orthorhombic Ga$_{2}$Se$_{3}$, at 300 K / r2SCAN+rVV10 / lattice heat conductivity 7.2 W/m·K / κ$_{lat}$ without phonon-isotope scattering 7.4 W/m·K / phonon thermal conductivity for a grain size of 100 nm 4.6 W/m·K / phonon thermal diffusivity D$_{ph}$ 4.6 mm²/s / isochoric volumetric heat capacity 1.58 MJ/(m³ K) / heat-capacity-weighted anharmonic linewidth-to-frequency ratio in percent 1.0 [measured: Ga2Se3 (α, F-43m): thermal conductivity 0.51 W/(m K) (300 K)]
trigonal Dy$_{2}$O$_{2}$S (P-3m1), at 300 K / r2SCAN / a-axis lattice thermal conductivity 18 W/m·K / b-axis lattice thermal conductivity 18 W/m·K / κ$_{L}$ along c 12 W/m·K
InAl3N4 (Cm), at 600 K / r2SCAN / a-axis lattice thermal conductivity 28 W/m·K / b-axis lattice thermal conductivity 44 W/m·K / κ$_{L}$ along c 30 W/m·K
TeO2 (C2), at 300 K / r2SCAN / a-axis lattice thermal conductivity 1.4 W/m·K / b-axis lattice thermal conductivity 0.99 W/m·K / κ$_{L}$ along c 1.8 W/m·K [measured: TeO2 (paratellurite, P41212): thermal conductivity 3 W/(m K) (in the basal plane), thermal conductivity 3 W/(m K) (single crystal)]